Calculations on Ni₈SbP₂ (space group C2/m) with r²SCAN yield a mean distance from the Ni site to its 2 nearest neighbours of 2.206 Å.